Computed values

Fm-3m Pt(100) on Pm-3m RbHgF3(100)
functional: r2SCAN+rVV10
remark: this method failed a lab check: work of separation
interface separation energy: 1.68 J/m2

P63mc ZnO(10-10) on Pnma BaCO3(001)
functional: r2SCAN+rVV10
interface separation energy: 1.12 J/m2
smallest cross-interface atomic separation: 2.13 Å
interfacial dipole: 3.30 eV

monoclinic Y2GeO5 (20-1) grown on orthorhombic P (010)
functional: r2SCAN+rVV10
interface separation energy: 0.29 J/m2
smallest cross-interface atomic separation: 1.71 Å
interfacial dipole: -1.38 eV

cubic HfO2 (110) grown on rhombohedral CaMgC2O6 (21-34), fit 2
functional: r2SCAN+rVV10
interface separation energy: 1.19 J/m2
smallest cross-interface atomic separation: 2.00 Å
interfacial dipole: -0.390 eV